Simulation summary

formula; space group; functional; result
CuPbAsO4; P-1; r²SCAN; "conventional cell volume 214.6 Å³; number of atoms in the cell 14; volume per atom 15.33 Å³"
hexagonal Al3 Hf5 N1; #193; GGA-PBEsol; conventional cell volume (Z = 2) 311.2 Å³